Simulation summary

Task: estimate the r²SCAN result for KNd2CuS4 (Cmcm).
Answer: elastic constant C44 23.3 GPa, elastic constant C55 28.6 GPa and elastic constant C66 38.7 GPa

Q: What does r²SCAN+rVV10 give for PbCeAg₂Cl₈ (P2/m, no. 10)?
A: The Vzz(Ag) is 3.38 ×10²¹ V/m², the quadrupole asymmetry parameter for silver is 0.42, the Vzz(Pb) is -26.9 ×10²¹ V/m² and the quadrupole asymmetry parameter for lead is 0.42.

Q: What does r²SCAN give for a LaAuOSe(111) slab (Cmme, no. 67) (a half layer of Au termination above Se)?
A: The half the trace of the surface stress tensor (tensile positive) is 0.6 N/m.

Task: estimate the N12-SX result for Mg2Ta2Sc (I4/mmm).
Answer: density of states within about 0.2 eV of the Fermi energy 0.368 states/eV per atom

Task: estimate the r²SCAN result for RaCoO₂ (Cmcm, no. 63) (remark: the magnetic order is undecided).
Answer: highest magnetic moment on any atom 0.90 μB, magnetization 0.00 T and lowest energy among non-FM spin configurations, referenced to FM -1 meV per magnetic atom

Q: What does r²SCAN give for Zr₂Co₃Ir (R-3m, no. 166)?
A: The shear modulus is 74.3 GPa, the Young's modulus is 195 GPa, the Poisson ratio (ν) is 0.31, the mass per unit volume is 10.3 g/cm3, the hydrostatic bulk modulus is 168 GPa and the universal anisotropy index A^U is 0.45.

Task: estimate the HSE result for Be₂STe (I-42d, no. 122).
Answer: calculated Eg 2.96 eV

Task: estimate the r²SCAN with HSE06 band edges result for the point defect Vac_N in rhombohedral barium carbodiimide (at the defect's most favorable μ limit) (remark: further charges may be stable; By its imaginary polar vibration the perfect crystal would distort at 0 K, and these numbers are for the undistorted form).
Answer: defect formation energy ΔHD,q (q = +1, EF = EV) -2.39 eV

Task: estimate the r²SCAN with HSE06 band edges result for the point defect Pm_Ge in chalcopyrite BeGeP₂ (at the defect's most favorable μ limit).
Answer: defect formation energy ΔHD,q (q = +2, EF = EV) 3.88 eV, defect formation energy ΔHD,q (q = +1, EF = EV) 3.42 eV, defect formation energy ΔHD,q (q = 0, EF = EV) 3.59 eV and defect formation energy ΔHD,q (q = -1, EF = EV) 4.01 eV

Task: estimate the r²SCAN+U result for Ca₃CoScO₆ (R-3c, no. 167) (600 K).
Answer: median vg (heat carriers, lowest-κ direction) 3.1 km/s and median phonon scattering time for heat-carrying modes in the direction of poorest heat conduction 2.3 ps

Task: estimate the r²SCAN result for Ca₂CuNSe (P4/mmm, no. 123).
Answer: band gap pressure coefficient -9.4 meV/GPa, calculated bandgap volume deformation potential αV 0.74 eV, calculated rate of change of the minimum vertical gap with the natural logarithm of volume 1.61 eV and hydrostatic bulk modulus 79.3 GPa

Q: What does r²SCAN give for Y₅Pt₂Au (I4/mcm, no. 140)?
A: The calculated band gap including spin-orbit coupling is 0.00 eV.

Q: What does GGA-PBEsol give for ZrNbN2 (Pmmn)?
A: The volume is 11.1 Å3/atom.

Q: What does GGA-PBEsol give for SrCaSnO₄ (Pmc2₁, no. 26)?
A: The ε∞ (isotropic average) is 4.034 and the direction-averaged n(0) is 2.009.

Task: estimate the r²SCAN result for Ca₃GaN₃ (Cmce, no. 64).
Answer: Vzz(Ga) 4.81 ×10²¹ V/m², quadrupole asymmetry parameter for gallium 0.86, unsigned quadrupole coupling constant (QCC) of Ga 19.9 MHz and highest Ga NQR frequency 11.1 MHz

Task: estimate the CAM-B3LYP result for Rb5CuSb2 (R-3m) (on the lattice of K5CuSb2).
Answer: calculated Eg 4.15 eV